Computed values

Compound	Method	Remark	Result
amorphous Al0.5Si0.5O0.7N0.7/GaN interface	r²SCAN with hybrid band edges	a learned potential made the glass	valence-edge offset (hole barrier) 0.076 eV
crystalline NiOs on amorphous HfO2 with 2 O/nm² between them	r²SCAN with HSE06 band edges	a learned potential made the glass; doubtful	p-SBH 3.044 eV
amorphous ZrO2 covered by largely disordered Pt3La, interfacial oxygen 4.5 nm⁻²	r²SCAN with HSE06 band edges	a learned potential made the glass; doubtful	p-SBH 3.387 eV
amorphous ZrO2 covered by crystalline CuMo	r²SCAN with HSE06 band edges	a learned potential made the glass; doubtful	p-SBH 3.925 eV
amorphous HfO2 covered by Zr3W	r²SCAN with HSE06 band edges	a learned potential made the glass; doubtful	p-SBH 4.272 eV
hexagonal Tb(0001) contact to rhombohedral Bi2Se3(0001)	r²SCAN+rVV10 with HSE06 band edges	this method failed a lab check: a barrier's change between two metals on one substrate; 4f levels left out	p-SBH 1.03 eV
amorphous ZrO2 covered by Zn3Cd	r²SCAN with HSE06 band edges	a learned potential made the glass; doubtful	p-SBH 4.05 eV
rhombohedral Ni3S2(01-12) contact to rhombohedral Bi2Se3(0001)	r²SCAN+rVV10 with HSE06 band edges	this method failed a lab check: a barrier's change between two metals on one substrate	p-SBH 1.00 eV
amorphous ZrO2 covered by crystalline Mo3ZrC4, interfacial oxygen 4.5 nm⁻²	r²SCAN with HSE06 band edges	a learned potential made the glass; doubtful	p-SBH 3.852 eV
monolayer BiOI on NbSe2	r²SCAN+rVV10 with HSE06 band edges	this method failed a lab check: a barrier's change between two contacts, against spectra	p-SBH 1.18 eV
amorphous HfO2 covered by PbW	r²SCAN with HSE06 band edges	a learned potential made the glass; doubtful	p-SBH 3.73 eV
amorphous HfO2 covered by crystalline Zr3AlC4, interfacial oxygen 4.5 nm⁻²	r²SCAN with HSE06 band edges	a learned potential made the glass; doubtful	p-SBH 4.498 eV
BaCd on amorphous Al2O3	r²SCAN with HSE06 band edges	a learned potential made the glass; doubtful	p-SBH 5.05 eV
amorphous ZrO2 covered by MoSr	r²SCAN with HSE06 band edges	a learned potential made the glass; doubtful	p-SBH 4.307 eV
tetragonal NbP(001) contact to orthorhombic BiVO4(010)	r²SCAN+rVV10 with HSE06 band edges	this method failed a lab check: a barrier's change between two metals on one substrate	p-SBH 2.91 eV
PtY on amorphous HfSiO4	r²SCAN with HSE06 band edges	a learned potential made the glass; doubtful	p-SBH 5.11 eV
Fd-3m LiGa(100) on Pnma PbBr2(100)	r²SCAN+rVV10 with HSE06 band edges	this method failed a lab check: a barrier's change between two metals on one substrate	p-SBH 3.04 eV
amorphous ZrO2 covered by crystalline W3Zr	r²SCAN with HSE06 band edges	a learned potential made the glass; doubtful	p-SBH 4.154 eV
amorphous Al0.8Sr0.2O1.4/GaN interface	r²SCAN with hybrid band edges	a learned potential made the glass	valence-edge offset (hole barrier) 1.40 eV
amorphous ZrO2 covered by SbTa	r²SCAN with HSE06 band edges	a learned potential made the glass; doubtful	p-SBH 3.41 eV
amorphous Ta0.6Zn0.4O1.9/GaN interface	r²SCAN with hybrid band edges	a learned potential made the glass	valence-edge offset (hole barrier) 1.17 eV